Calculated properties

| Crystal | Space group | Case | Method | Result |
|---|---|---|---|---|
| BCLi | No. 194 | at a temperature of 300 K | DFT (r2SCAN) | median speed of the phonons responsible for heat conduction along the hardest heat-flow direction 5.1 km s⁻¹; median τ$_{ph}$ (heat carriers, lowest-κ direction) 9.0 ps |
| PX-phase O$_{3}$PbTi | - | at a temperature of 300 K | DFT (r2SCAN) | median speed of the phonons responsible for heat conduction along the hardest heat-flow direction 1.5 km s⁻¹; median τ$_{ph}$ (heat carriers, lowest-κ direction) 14 ps |
| NOSe$_{2}$Tb$_{3}$ | No. 12 | at a temperature of 300 K | DFT (r2SCAN) | κ-weighted median phonon group velocity for transport along the most conductive direction 1.4 km s⁻¹; median τ of heat-carrying phonons along the κ$_{max}$ direction 12 ps |
| NOTe$_{2}$Y$_{3}$ | No. 62 | at a temperature of 300 K | DFT (r2SCAN) | median speed of the phonons responsible for heat conduction along the hardest heat-flow direction 1.6 km s⁻¹; median τ$_{ph}$ (heat carriers, lowest-κ direction) 15 ps |
| K2ZnSiSe4 | Fddd | at 300 K | r2SCAN+rVV10 | κ-weighted median phonon group velocity for transport along the most conductive direction 1.5 km s⁻¹; median τ of heat-carrying phonons along the κ$_{max}$ direction 1.9 ps |
| monoclinic BaO$_{5}$Si$_{2}$ | - | at a temperature of 300 K | DFT (r2SCAN) | median velocity of the phonons responsible for heat conduction 1.9 km s⁻¹ |
| Ca$_{2}$GaO$_{5}$Rh | No. 36 | at a temperature of 300 K | DFT (r2SCAN) | median speed of the phonons responsible for heat conduction along the hardest heat-flow direction 2.2 km s⁻¹; median τ$_{ph}$ (heat carriers, lowest-κ direction) 9.6 ps |
| Cl$_{6}$CrIn | No. 5 | at a temperature of 300 K | r2SCAN+U+rVV10 | κ-weighted median phonon group velocity for transport along the most conductive direction 2.0 km s⁻¹; median τ of heat-carrying phonons along the κ$_{max}$ direction 15 ps |
| SiNF | Pmn21 | at 600 K | r2SCAN+rVV10 | median speed of the phonons responsible for heat conduction along the hardest heat-flow direction 2.2 km s⁻¹; median τ$_{ph}$ (heat carriers, lowest-κ direction) 6.1 ps |
| Ag3Mg2PtO6 | C2/m | at 600 K | DFT (r2SCAN) | median speed of the phonons responsible for heat conduction along the hardest heat-flow direction 1.8 km s⁻¹; median τ$_{ph}$ (heat carriers, lowest-κ direction) 13 ps |
| CK$_{3}$O$_{8}$V | No. 8 | at a temperature of 300 K | DFT (r2SCAN) | median velocity of the phonons responsible for heat conduction 2.3 km s⁻¹ |
| Ca$_{2}$HfS$_{4}$ | No. 65 | at a temperature of 300 K | DFT (r2SCAN) | median speed of the phonons responsible for heat conduction along the hardest heat-flow direction 1.9 km s⁻¹; median τ$_{ph}$ (heat carriers, lowest-κ direction) 13 ps |
| H$_{2}$O$_{6}$P$_{2}$RbV | No. 36 | at a temperature of 300 K | r2SCAN+U | κ-weighted median phonon group velocity for transport along the most conductive direction 2.5 km s⁻¹; median τ of heat-carrying phonons along the κ$_{max}$ direction 4.0 ps |